* As2FeH6NO8 [P-1, triclinic]: r2SCAN+U average Bader volume of N 17.3 Å^3, average Bader volume of H 2.2 Å^3, average Bader volume of Fe 7.5 Å^3, average Bader volume of As 7.6 Å^3, average Bader volume of O 15.4 Å^3
* HfIrMnZr [F-43m, cubic], neutral Zr monovacancy (VZr), Zr-rich: r2SCAN (remark: ends as Mn on Zr's site beside a vacancy of Mn) formation energy before relaxation 4.42 eV
* CsCu2Cl2I [P21/m]: r2SCAN enthalpy of formation -1.09 eV per atom
* TlMnBr3 [Pnma]: r2SCAN+U+rVV10 density-of-states mass of conduction electrons 1.5 m₀, effective density of states at the conduction band edge at room temperature 4.6e+19 cm^-3, splitting between the lowest CB and the next like-spin CB 0.00 eV, effective hole mass 1.6 m₀, density-of-states mass md* for holes 1.8 m₀, NV (300 K) 5.9e+19 cm^-3
* Ca2P3Zn2 [C2/m, monoclinic], mobile holes (h⁺): r2SCAN with spin–orbit coupling (remark: The undoped crystal's own electrons and holes change the coefficient by 10 μV/K or more up to 10¹⁸ per cm³ at 600 K and up to 10¹⁹ at 900 K, and the second set's often at heavier doping and lower temperature too. Those values hang on the gap, and on giving electrons and holes the same relaxation time. r2SCAN usually makes a gap too narrow. HSE06 gives these bands a gap of 0.98 eV) thermoelectric power (TEP) at 900 K with doping of 1e+18 per cubic centimetre 84 μV K⁻¹, thermoelectric power (TEP) at 900 K with doping of 1e+19 per cubic centimetre 322 μV K⁻¹, thermoelectric power (TEP) at 900 K with doping of 1e+20 per cubic centimetre 205 μV K⁻¹, thermoelectric power (TEP) at 900 K with doping of 1e+21 per cubic centimetre 41 μV K⁻¹
* Pt4Rh4Sb [I4/mmm, tetragonal]: r2SCAN zz component of the Sb electric-field-gradient tensor in its principal axis system -4.87 ×10²¹ V/m², electric field gradient asymmetry η at the antimony nucleus 0.00, modulus of the antimony nuclear quadrupole coupling e²Qq/h 63.9 MHz, highest ν_NQR(Sb) 19.2 MHz
* MgZnSe2 [R3m], at 300 K: r2SCAN+rVV10 lattice thermal conductivity 14 W/m·K, lattice thermal conductivity without isotope scattering 15 W/m·K, lattice thermal conductivity at a crystallite size of 100 nm 7.5 W/m·K, lattice thermal diffusivity 8.7 mm²/s, CV 1.59 MJ/(m³ K), heat-capacity-weighted anharmonic phonon linewidth as a percentage of frequency 0.77
* MgNiO2 [R-3m, rhombohedral]: r2SCAN+U V/N 9.2 A^3/atom
* Ge5Te6 [R-3m]: HSE06 V/N 27.6 A^3/atom
* LiCa2C3H [P4/mbm, tetragonal]: r2SCAN αe 2.72, electron polaron binding energy 137 meV, electron effective mass including polaronic renormalisation 2.3 m₀, hole polaron coupling constant (Froehlich alpha) 1.47, Eb (hole polaron) 73 meV, hole effective mass including the polaron correction 0.50 m₀
* Fe4MoTa [P-3m1, trigonal], +2.4% biaxial strain in the (0001) plane, other dimensions held: r2SCAN density of electronic states g(E) within roughly 0.4 eV on either side of the Fermi level 0.903 states/eV per atom, spin polarisation of the electronic states near the Fermi level 3.37 %, largest atomic spin magnetic moment 2.560 Bohr magnetons
* cristobalite-type boron arsenate, (1 0 0)-oriented surface: r2SCAN+rVV10 surface ionisation energy I at the semilocal level 10.35 eV, CBM depth below vacuum (semi-local functional) 4.86 eV
* rhombohedral BaTiO3 (11-20) covered by ScAlN2 (110) [wurtzite (10-10)]: r2SCAN+rVV10 work of separation (WoS) 1.49 J/m2, minimum interfacial distance 1.84 Å, interface dipole 0.83 eV
* Cu3O6Sr2Y [P4/mmm, tetragonal]: r2SCAN net spin moment 0.00 μ_B/atom
* TiFe2Pd8 [C2/m]: r2SCAN net spin moment 0.67 μ_B/atom
* Hf2Fe3Sn [P63/mmc]: r2SCAN zz component of the Hf electric-field-gradient tensor in its principal axis system -7.83 ×10²¹ V/m², electric field gradient asymmetry η at the hafnium nucleus 0.00, modulus of the hafnium nuclear quadrupole coupling e²Qq/h 638 MHz, highest ν_NQR(Hf) 137 MHz, zz component of the Fe electric-field-gradient tensor in its principal axis system -3.55 ×10²¹ V/m², electric field gradient asymmetry η at the iron nucleus 0.53
* GaSe2Y3 [Immm, orthorhombic]: HSE06 computed Eg 0.00 eV
* Ba3Mg3Al8 [Immm]: r2SCAN ε″ (interband, 3 eV) 15, ε″ (interband, 5 eV) 3.4
* Ag4PtZn4 [Cm, monoclinic]: PET-OMat-S (machine-learned potential) shear modulus (VRH average) 21.67 GPa, polycrystalline Young's modulus (Hill) 60.23 GPa, frequency of the highest optical mode at Γ in the computed cell 191.9 1/cm, Voigt-Reuss-Hill Poisson ratio ν_VRH 0.389, speed of sound (longitudinal, polycrystalline) 3.439 km/s, polycrystalline shear wave velocity 1.464 km/s
* Nb5RhTe12 [C2/m, monoclinic]: r2SCAN+rVV10 Rh 4d PDOS per atom integrated over occupied states 8.3, normalized first moment of the occupied Rh 4d projected density of states about EF -2.92 eV, Nb 4d PDOS per atom integrated over occupied states 4.3, normalized first moment of the occupied Nb 4d projected density of states about EF -2.60 eV, Te 5s PDOS per atom integrated over occupied states 1.8, normalized first moment of the occupied Te 5s projected density of states about EF -11.42 eV
* MnCoPtZn [F-43m]: r2SCAN absorption cross section per unit volume of a small sphere in water from 400 to 700 nm 13 μm²/μm³, absorption cross section per unit volume of a small sphere in water from 700 to 1350 nm 4.8 μm²/μm³
* CrNb/HfSiO4: r2SCAN with HSE06 band edges (remark: a learned potential made the glass; doubtful) Schottky barrier Φp 4.784 eV
* Br6LiRbTc [P-31c, trigonal]: r2SCAN+rVV10 shifted to the HSE06 gap E_onset (direct absorption, α = 1/μm) 2.92 eV, computed E_onset − Eg 0.06 eV, E_onset (direct absorption, α = 10/μm) 3.08 eV, coefficient of direct absorption for 589 nm light 0.00 per μm, ideal solar cell efficiency for a 0.5 μm thick absorber with direct absorption only 5.5 %
* IrPt2Sc5 [Pbam, orthorhombic]: r2SCAN average Bader volume of Sc 11.4 Å^3, average Bader volume of Ir 34.2 Å^3, average Bader volume of Pt 31.8 Å^3
* Au3Ag [Fmmm]: HSE06 V/N 17.5 A^3/atom
* wurtzite AlN [P63mc], interstitial O: r2SCAN with HSE06 band edges unpaired electron number in the q = +1 state 1, unpaired electron number in the q = 0 state 0.00, unpaired electron number in the q = -2 state 0.00
* B3CoCr3 [Cmcm, orthorhombic]: r2SCAN modulus of elasticity in shear 190 GPa, modulus of elasticity in tension 443 GPa, negative ratio of transverse to axial strain 0.17, mass per unit volume 6.76 g/cm3, hydrostatic bulk modulus 216 GPa, universal anisotropy index A^U 0.57
* KCeSe2 [R-3m]: r2SCAN+rVV10 depth of the opposite-spin VBM below the overall VBM 1.56 eV, absolute difference between majority- and minority-spin CBM energies 0.20 eV
* pyrite-type zinc disulfide: BEEF-vdW enthalpy of formation -0.39 eV per atom
* Bi2CaO4 [C2/c, monoclinic]: r2SCAN average Bader volume of Ca 12.1 Å^3, average Bader volume of Bi 24.1 Å^3, average Bader volume of O 15.8 Å^3
* AlBi2Hf4 [I4/mcm, tetragonal]: r2SCAN Bi 6p PDOS per atom integrated over occupied states 3.5, normalized first moment of the occupied Bi 6p projected density of states about EF -3.02 eV
* CuTe2Y6 [P-62m, hexagonal]: r2SCAN+rVV10 shortest Y–Cu bond length 2.84 Å, shortest Y–Te bond length 3.23 Å